{"formula": "OsPb2Zr6", "sg": "P-62m", "xc": "DFT-r2SCAN", "magnetic moment [μB/formula unit]": 0.00}
{"formula": "Ba2PdSn6", "sg": "P-3m1", "xc": "DFT-r2SCAN", "magnetic moment [μB per formula unit]": 0.00}
{"formula": "Ba3FFeO4", "sg": "I4/mcm", "xc": "PBE+U", "total spin moment [μB per formula unit]": 0.00}
{"formula": "CuF8MnNa2", "sg": "C2/m", "xc": "r²SCAN+U", "total spin moment [μB/formula unit]": 0.00}
{"formula": "Co3CuPt3", "sg": "Cm", "xc": "DFT-HSE06", "remark": "doubtful: the run may have ended in a false, metastable or unconverged electronic or spin state; another spin order may be lower", "net magnetic moment [μB/formula unit]": 7.02}
{"formula": "BiMnS3", "sg": "C2/m", "xc": "DFT-r2SCAN", "magnetic moment [μB per formula unit]": 0.00}
{"formula": "MgPt4Zn11", "sg": "P4/mmm", "xc": "DFT-r2SCAN", "magnetic moment per formula unit [μB]": 0.00}
{"formula": "AsBi2S2", "sg": "C2/m", "xc": "vdW-DF-cx", "magnetic moment [μB per formula unit]": 0.00}
{"formula": "O5Pb2Zr", "sg": "P21", "xc": "r²SCAN+rVV10", "total magnetic moment [μB/formula unit]": 0.00}
{"formula": "Ca2Ge4O9", "sg": "P-1", "xc": "DFT-r2SCAN", "total magnetic moment [μB/formula unit]": 0.00}
{"formula": "Y3CuGeSe7", "sg": "P63", "xc": "r²SCAN+rVV10", "total magnetic moment [μB per formula unit]": 0.00}
{"formula": "CoDyGa5", "sg": "P4/mmm", "xc": "DFT-r2SCAN", "remark": "4f moments left out", "magnetic moment per formula unit [μB]": 0.00}
{"formula": "Fe2Ga3Mn", "sg": "Cmmm", "xc": "DFT-r2SCAN", "remark": "other calculations of this phase find no net moment", "net magnetic moment [μB per formula unit]": 7.82}
{"formula": "Ca2GeSe4", "sg": "Pnma", "xc": "r²SCAN+rVV10", "magnetic moment per formula unit [μB]": 0.00}
{"formula": "Fe2GaZr", "sg": "Fm-3m", "xc": "DFT-r2SCAN", "net magnetic moment [μB/formula unit]": 4.72}
{"formula": "Cl4Cr4OTe3", "sg": "Pmm2", "xc": "HSEsol", "remark": "another spin order may be lower", "total spin moment [μB/formula unit]": 13.2}